{"compound": "gamma-FeSi2", "system": "-0.5% biaxial strain in the (111) plane", "method": "HSEsol", "electronic density of states near the Fermi level (within about 0.2 eV) [states/eV per atom]": 0.655, "average electron speed at the Fermi level [10⁵ m/s]": 5.478, "strain-induced change in total energy [meV atom⁻¹]": -0.335, "mean in-plane stress σ∥ (positive = tensile) [GPa]": 0.388}
{"compound": "MgAg7Zn4", "space_group": "P-1", "method": "r²SCAN", "4d-projected local density of states at the Fermi level per eV per silver atom": 0.031, "3d-projected local density of states at the Fermi level per eV per zinc atom": 0.004}
{"compound": "InAlAsSb", "space_group": "Pmm2, no. 25", "system": "+2.4% uniaxial strain along [010]", "method": "r²SCAN", "lowest zone-centre optic mode frequency (negative when imaginary) [cm^-1]": 37.94}
{"compound": "Sc2TiO5", "space_group": "Cmc2_1, no. 36", "method": "r²SCAN", "hull distance [meV atom⁻¹]": 0.0, "cohesive energy [eV/atom]": 7.03, "calculated density [g/cm³]": 3.62}